Compound, Symmetry, Case, Theory, Result
CuTcO4, #63, "temperature: 600, bands: hse06, carriers: holes, doping: 19", "strained cells' levels (r2SCAN, without spin-orbit coupling)", deformation potential E_def of the valence band 0.9 eV
AlB2N3, #176, -, GW (G₀W₀@r2SCAN), calculated VBM–CBM gap 4.53 eV
Na2NiH4, #139, -, DFT (r2SCAN), mean atomic volume 9.6 Å³/atom
P-6c2 BaTiSi3O9(0001) on Pbam Pb3O4(110), -, -, r2SCAN+rVV10, shortest nearest-neighbor distance across the interface 1.61 Å